Simulation summary

- LiMn4O8 (Cm): r²SCAN+U largest atom-resolved magnetic moment 3.34 μB, μ_0M_s 0.00 T, energy gain of the FM state over the most stable alternative spin configuration -9 meV per magnetic atom
- Hf3MnN (Cmcm): r2SCAN largest atom-resolved magnetic moment 3.44 μB, μ_0M_s 0.00 T, magnitude of the spin polarization at the Fermi level 0.00 %, energy gain of the FM state over the most stable alternative spin configuration -55 meV per magnetic atom
- Sr2NbO4 (I4/mmm): PBEsol (remark: the magnetic order is undecided) largest atom-resolved magnetic moment 0.12 μB, μ_0M_s 0.00 T, magnitude of the spin polarization at the Fermi level 0.00 %, energy gain of the FM state over the most stable alternative spin configuration -1 meV per magnetic atom
- BaLaFeHfO6 (Pc): HSE06 largest atom-resolved magnetic moment 3.98 μB, μ_0M_s 0.00 T, energy gain of the FM state over the most stable alternative spin configuration -167 meV per magnetic atom
- V3As2O9 (P4bm): r²SCAN+U (remark: the magnetic order is undecided) largest atom-resolved magnetic moment 0.71 μB, μ_0M_s 0.06 T, energy gain of the FM state over the most stable alternative spin configuration -6 meV per magnetic atom
- Y6C2N (C2/m): r2SCAN largest atom-resolved magnetic moment 0.04 μB, μ_0M_s 0.05 T, magnitude of the spin polarization at the Fermi level 8 %
- YFeSi (P4/nmm): r2SCAN largest atom-resolved magnetic moment 2.87 μB, μ_0M_s 0.55 T, magnitude of the spin polarization at the Fermi level 52 %, energy gain of the FM state over the most stable alternative spin configuration 10 meV per magnetic atom
- CsO3 (P2_1/c): r2SCAN (remark: the magnetic order is undecided) largest atom-resolved magnetic moment 0.29 μB, μ_0M_s 0.00 T, energy gain of the FM state over the most stable alternative spin configuration 0.0 meV per magnetic atom
- Cu3FeS4 (I-42m): r2SCAN largest atom-resolved magnetic moment 3.27 μB, μ_0M_s 0.25 T, magnitude of the spin polarization at the Fermi level 79 %, energy gain of the FM state over the most stable alternative spin configuration 112 meV per magnetic atom
- LuFe12B6 (R-3m): r2SCAN largest atom-resolved magnetic moment 2.61 μB, μ_0M_s 1.53 T, magnitude of the spin polarization at the Fermi level 35 %, energy gain of the FM state over the most stable alternative spin configuration 106 meV per magnetic atom
- Mg2IrO4 (C2/m): r2SCAN (remark: the magnetic order is undecided) largest atom-resolved magnetic moment 0.10 μB, μ_0M_s 0.01 T, magnitude of the spin polarization at the Fermi level 3 %, energy gain of the FM state over the most stable alternative spin configuration 0.0 meV per magnetic atom
- Ti2V4N5 (Cmmm): r2SCAN largest atom-resolved magnetic moment 1.19 μB, μ_0M_s 0.00 T, magnitude of the spin polarization at the Fermi level 0.00 %
- ZrMn4Ga8 (I4/mmm): r2SCAN largest atom-resolved magnetic moment 2.77 μB, μ_0M_s 0.61 T, magnitude of the spin polarization at the Fermi level 21 %, energy gain of the FM state over the most stable alternative spin configuration 44 meV per magnetic atom
- Ti5Mn4Al (P4/mmm): PBEsol (remark: the magnetic order is undecided) largest atom-resolved magnetic moment 0.75 μB, μ_0M_s 0.10 T, magnitude of the spin polarization at the Fermi level 26 %, energy gain of the FM state over the most stable alternative spin configuration 0.0 meV per magnetic atom
- Fe4Ni15Rh (P4/mmm): r2SCAN largest atom-resolved magnetic moment 3.20 μB, μ_0M_s 1.30 T, magnitude of the spin polarization at the Fermi level 61 %, energy gain of the FM state over the most stable alternative spin configuration 16 meV per magnetic atom
- Ba2BiIrO6 (R-3): r2SCAN (remark: the magnetic order is undecided) largest atom-resolved magnetic moment 0.88 μB, μ_0M_s 0.15 T, magnitude of the spin polarization at the Fermi level 100 %, energy gain of the FM state over the most stable alternative spin configuration -3 meV per magnetic atom